With r2SCAN, we obtain for Y2ScIr2 in C2/m a Re(ε) at 633 nm of 2.9 and an imaginary part of the relative permittivity at 633 nm of 23.
With r2SCAN, we obtain for TmAuIn in P-62m a Re(ε) at 633 nm of -1.7 and an imaginary part of the relative permittivity at 633 nm of 20.